1. Hf₃SnO₈ in P1: Meep, on r2SCAN with the gap of HSE06 wire-grid extinction ratio at 193 nm 7.8 dB, wire-grid transmittance at 193 nm 53 %